Computed values

We ran r2SCAN on fluorite-type UN2 and found that its electron DOS effective mass is 4.6 m₀, its effective density of states in the conduction band at 300 K is 2.5e+20 per cm³, its gap to the next-higher conduction band is 0.54 eV, its hole effective mass is 1.0 m₀, its hole DOS mass m_dh is 5.3 m₀ and its valence-band effective DOS at 300 K is 3.1e+20 per cm³.
We ran r2SCAN on Ca3SeS2 (P-3m1) and found that its electron DOS effective mass is 1.1 m₀, its effective density of states in the conduction band at 300 K is 2.8e+19 per cm³, its gap to the next-higher conduction band is 1.66 eV, its hole effective mass is 0.86 m₀, its hole DOS mass m_dh is 1.3 m₀ and its valence-band effective DOS at 300 K is 3.9e+19 per cm³.
We ran r2SCAN on Sn2OsNiNb2 (I-42d) and found that its electron DOS effective mass is 1.3 m₀, its effective density of states in the conduction band at 300 K is 3.8e+19 per cm³, its gap to the next-higher conduction band is 0.00 eV, its hole effective mass is 0.47 m₀, its hole DOS mass m_dh is 0.44 m₀ and its valence-band effective DOS at 300 K is 7.3e+18 per cm³.
We ran r2SCAN+U on Ti8Gd7O26 (P1) and found that its electron DOS effective mass is 10 m₀, its effective density of states in the conduction band at 300 K is 8.5e+20 per cm³, its energy of the next same-spin conduction band above the lowest conduction band is 0.04 eV, its energy of the opposite-spin conduction band minimum above the CBM is 0.03 eV, its hole effective mass is 27 m₀ and its hole DOS mass m_dh is 8.6 m₀.
When Ho2LaCs3Se6 (C2/m) is calculated with r2SCAN+rVV10, the electron DOS effective mass is 1.2 m₀, the effective density of states in the conduction band at 300 K is 3.3e+19 per cm³, the gap to the next-higher conduction band is 0.46 eV, the hole effective mass is 0.91 m₀, the hole DOS mass m_dh is 1.7 m₀ and the valence-band effective DOS at 300 K is 5.3e+19 per cm³.
When ordered Li2Te0.5S0.5 (P4/mmm) is calculated with r2SCAN, the electron DOS effective mass is 0.50 m₀, the effective density of states in the conduction band at 300 K is 8.9e+18 per cm³, the gap to the next-higher conduction band is 0.40 eV, the hole effective mass is 0.76 m₀, the hole DOS mass m_dh is 5.1 m₀ and the valence-band effective DOS at 300 K is 2.9e+20 per cm³.
We ran r2SCAN on Sm2GeB2O8 (Pbcn) and found that its electron DOS effective mass is 0.74 m₀, its effective density of states in the conduction band at 300 K is 1.6e+19 per cm³, its gap to the next-higher conduction band is 0.14 eV, its hole effective mass is 7.4 m₀, its hole DOS mass m_dh is 13 m₀ and its valence-band effective DOS at 300 K is 1.1e+21 per cm³.
We ran r2SCAN on CdRbCsF4 (I4mm) and found that its electron DOS effective mass is 0.50 m₀, its effective density of states in the conduction band at 300 K is 8.9e+18 per cm³, its gap to the next-higher conduction band is 2.63 eV, its hole effective mass is 2.2 m₀, its hole DOS mass m_dh is 5.4 m₀ and its valence-band effective DOS at 300 K is 3.2e+20 per cm³.
When K2SBr6 (Fm-3m) is calculated with r2SCAN+rVV10, the electron DOS effective mass is 0.80 m₀, the effective density of states in the conduction band at 300 K is 1.8e+19 per cm³, the gap to the next-higher conduction band is 1.40 eV, the hole effective mass is 1.3 m₀, the hole DOS mass m_dh is 5.4 m₀ and the valence-band effective DOS at 300 K is 3.1e+20 per cm³.
We ran r2SCAN+U on Ni2Ra2FrF9 (R3m) and found that its electron DOS effective mass is 14 m₀, its effective density of states in the conduction band at 300 K is 1.3e+21 per cm³, its energy of the next same-spin conduction band above the lowest conduction band is 0.04 eV, its energy of the opposite-spin conduction band minimum above the CBM is 0.02 eV, its hole effective mass is 7.3 m₀ and its hole DOS mass m_dh is 6.0 m₀.
We ran r2SCAN on CsAgTc2O8 (C2/m) and found that its electron DOS effective mass is 6.8 m₀, its effective density of states in the conduction band at 300 K is 4.5e+20 per cm³, its gap to the next-higher conduction band is 0.05 eV, its hole effective mass is 6.6 m₀, its hole DOS mass m_dh is 11 m₀ and its valence-band effective DOS at 300 K is 9.4e+20 per cm³.
We ran r2SCAN+rVV10 on C4H3KN2O4 (C2/c) and found that its electron DOS effective mass is 7.1 m₀, its effective density of states in the conduction band at 300 K is 4.7e+20 per cm³, its gap to the next-higher conduction band is 0.00 eV, its hole effective mass is 14 m₀, its hole DOS mass m_dh is 12 m₀ and its valence-band effective DOS at 300 K is 9.9e+20 per cm³.
When CePdBi (F-43m) is calculated with r2SCAN+rVV10, the electron DOS effective mass is 2.1 m₀, the effective density of states in the conduction band at 300 K is 7.8e+19 per cm³, the energy of the next same-spin conduction band above the lowest conduction band is 0.32 eV, the hole effective mass is 13 m₀, the hole DOS mass m_dh is 19 m₀ and the valence-band effective DOS at 300 K is 2.1e+21 per cm³.
We ran r2SCAN+U on RbCr(C2O4)2·2H2O (C2/m) and found that its electron DOS effective mass is 6.6 m₀, its effective density of states in the conduction band at 300 K is 4.3e+20 per cm³, its energy of the next same-spin conduction band above the lowest conduction band is 0.03 eV, its energy of the opposite-spin conduction band minimum above the CBM is 0.05 eV, its hole effective mass is 6.5 m₀ and its hole DOS mass m_dh is 6.6 m₀.
When Mn2Na2GeS6 (C2/m) is calculated with r2SCAN, the electron DOS effective mass is 7.8 m₀, the effective density of states in the conduction band at 300 K is 5.5e+20 per cm³, the energy of the next same-spin conduction band above the lowest conduction band is 0.01 eV, the hole effective mass is 3.9 m₀, the hole DOS mass m_dh is 10 m₀ and the valence-band effective DOS at 300 K is 8e+20 per cm³.
We ran r2SCAN on AlLaS3 (P21/c) and found that its electron DOS effective mass is 1.5 m₀, its effective density of states in the conduction band at 300 K is 4.5e+19 per cm³, its gap to the next-higher conduction band is 0.78 eV, its hole effective mass is 2.0 m₀, its hole DOS mass m_dh is 3.4 m₀ and its valence-band effective DOS at 300 K is 1.6e+20 per cm³.
When Rb2S5 (P212121) is calculated with r2SCAN+rVV10, the electron DOS effective mass is 2.7 m₀, the effective density of states in the conduction band at 300 K is 1.1e+20 per cm³, the gap to the next-higher conduction band is 0.00 eV, the hole effective mass is 6.2 m₀, the hole DOS mass m_dh is 7.1 m₀ and the valence-band effective DOS at 300 K is 4.7e+20 per cm³.
We ran r2SCAN+rVV10 on ZnCs2PH (P21/m) and found that its electron DOS effective mass is 1.1 m₀, its effective density of states in the conduction band at 300 K is 3e+19 per cm³, its gap to the next-higher conduction band is 0.00 eV, its hole effective mass is 2.1 m₀, its hole DOS mass m_dh is 4.4 m₀ and its valence-band effective DOS at 300 K is 2.3e+20 per cm³.
We ran r2SCAN on GdEuNaH6 (P3) and found that its electron DOS effective mass is 1.1 m₀, its effective density of states in the conduction band at 300 K is 3.1e+19 per cm³, its energy of the next same-spin conduction band above the lowest conduction band is 0.71 eV, its energy of the opposite-spin conduction band minimum above the CBM is 0.35 eV, its splitting between the top valence band and the next same-spin band is 0.00 eV and its depth of the opposite-spin valence-band top below the VBM is 2.98 eV.
We ran r2SCAN+rVV10 on Mg5BaSb4 (P-3m1) and found that its electron DOS effective mass is 0.92 m₀, its effective density of states in the conduction band at 300 K is 2.2e+19 per cm³, its gap to the next-higher conduction band is 0.27 eV, its hole effective mass is 0.33 m₀, its hole DOS mass m_dh is 0.43 m₀ and its valence-band effective DOS at 300 K is 7e+18 per cm³.
When FeMgBaF7 (P21/c) is calculated with r2SCAN+U, the electron DOS effective mass is 43 m₀, the effective density of states in the conduction band at 300 K is 7e+21 per cm³, the energy of the next same-spin conduction band above the lowest conduction band is 0.00 eV, the hole DOS mass m_dh is 25 m₀, the valence-band effective DOS at 300 K is 3.1e+21 per cm³ and the splitting between the top valence band and the next same-spin band is 0.00 eV.
When Ru2K3O6 (R3) is calculated with r2SCAN, the electron DOS effective mass is 18 m₀, the effective density of states in the conduction band at 300 K is 1.9e+21 per cm³, the energy of the next same-spin conduction band above the lowest conduction band is 0.00 eV, the hole effective mass is 19 m₀, the hole DOS mass m_dh is 13 m₀ and the valence-band effective DOS at 300 K is 1.1e+21 per cm³.
We ran r2SCAN on CsKPdF6 (P3m1) and found that its electron DOS effective mass is 17 m₀, its effective density of states in the conduction band at 300 K is 1.8e+21 per cm³, its gap to the next-higher conduction band is 0.06 eV, its hole effective mass is 15 m₀, its hole DOS mass m_dh is 25 m₀ and its valence-band effective DOS at 300 K is 3.2e+21 per cm³.
We ran r2SCAN+U on MnCoAg2Cl6 (R3) and found that its electron DOS effective mass is 7.8 m₀, its effective density of states in the conduction band at 300 K is 5.5e+20 per cm³, its energy of the next same-spin conduction band above the lowest conduction band is 0.34 eV, its energy of the opposite-spin conduction band minimum above the CBM is 1.05 eV, its hole effective mass is 3.6 m₀ and its hole DOS mass m_dh is 4.3 m₀.